Computed values

We ran r2SCAN meta-GGA on CaLa2GeO6 [P2_1/c, monoclinic] and found that its cell volume (Z = 2) is 263.4 Å³ and its volume per atom is 13.17 Å³.